Calculations on BiHf2NaO6 [Imm2] with PBEsol yield a me* of 0.62 m₀.